At the DFT-r2SCAN level, CuPt-ordered InAs0.5P0.5 (temperature: 300) shows a maximum directional lattice thermal conductivity at 300 K from the Boltzmann transport equation with r2SCAN of 35.37 W/mK, an isotope-pure κ_ph at T = 300 K, averaged over directions (BTE, r2SCAN) of 35.38 W/mK, a r2SCAN four-phonon scattering fraction for heat-carrying modes at 300 K of 27 %, a mean free path above which phonons carry half of the heat at 300 K (Boltzmann transport, r²SCAN) of 885.8 nm, an a-axis lattice thermal conductivity at 300 K (r2SCAN, phonon BTE) of 35.37 W/mK and a phonon thermal conductivity along b at 300 K from r²SCAN Boltzmann transport calculations of 35.37 W/mK.
At the DFT-r2SCAN level, orthorhombic NaAl5Ti2O12 (No. 55) shows a maximum directional lattice thermal conductivity at 300 K from the Boltzmann transport equation with r2SCAN of 16.87 W/mK.
At the DFT-r2SCAN level, rhombohedral Nd3O4F (No. 166) (temperature: 300) shows a maximum directional lattice thermal conductivity at 300 K from the Boltzmann transport equation with r2SCAN of 3.83 W/mK, an isotope-pure κ_ph at T = 300 K, averaged over directions (BTE, r2SCAN) of 3.46 W/mK, a fractional four-phonon contribution to the inverse lifetime of heat-carrying phonons at 300 K from Boltzmann transport theory at the r2SCAN level of 15.4 %, a mean free path above which phonons carry half of the heat at 300 K (Boltzmann transport, r²SCAN) of 9.5 nm, an a-axis lattice thermal conductivity at 300 K (r2SCAN, phonon BTE) of 3.83 W/mK and a phonon thermal conductivity along b at 300 K from r²SCAN Boltzmann transport calculations of 3.83 W/mK.
At the r2SCAN+rVV10 level, monoclinic PbSc2Te4 (No. 12) shows a maximum directional lattice thermal conductivity at 300 K from the Boltzmann transport equation with r2SCAN of 1.67 W/mK.